With PBEsol, we obtain for AlPSe4 (I-4, #82) a unit cell volume of 305.2 Å³, a number of atoms in the cell of 12 and a volume per atom of 25.44 Å³.
With r²SCANh, we obtain for CaSn2Ru(SO4)6 (R3) a unit cell volume (hexagonal axes) of 1491 Å³, a number of atoms in the cell of 102 and a volume per atom of 14.62 Å³.
Calculations on PdNiGe2 (Pmn21) with PBEsol yield a unit cell volume of 116.5 Å³ and a number of formula units Z of 2.
With r²SCAN+rVV10, we obtain for K2Ge3O7 (C2/c, #15) a unit cell volume of 740.6 Å³ and a number of atoms in the cell of 48.
With r2SCAN, we obtain for Ba2Pb2Al2O7 (P-3, #147) a unit cell volume of 219.1 Å³ and a number of atoms in the cell of 13.
Calculations on Ti4InAlN2 (Pmma, #51) with r2SCAN yield a unit cell volume (32 atoms) of 437.8 Å³.
With r2SCAN, we obtain for Mn2CoGa (R-3m, #166) a unit cell volume (hexagonal axes) of 621.6 Å³, a number of atoms in the cell of 48 and a volume per atom of 12.95 Å³.
With PBE, we obtain for Sr2SbH (P4/mmm, #123) a unit cell volume of 123.0 Å³ and a number of formula units Z of 1.
With SevenNet-0 (machine-learned potential), we obtain for LaWFe (Imma, #74) a unit cell volume of 233.8 Å³ and a number of formula units Z of 4.
With EAM (force field), we obtain for MgZrPd2 (Fm-3m, #225) a unit cell volume of 292.1 Å³, a number of atoms in the cell of 16 and a volume per atom of 18.26 Å³.
Calculations on Ga3As2P (I-4m2, #119) with r2SCAN yield a unit cell volume of 262.6 Å³, a number of atoms in the cell of 12 and a volume per atom of 21.88 Å³.
With r2SCAN, we obtain for ScMn6Ge6 (P6/mmm, #191) a unit cell volume (Z = 1) of 184.0 Å³.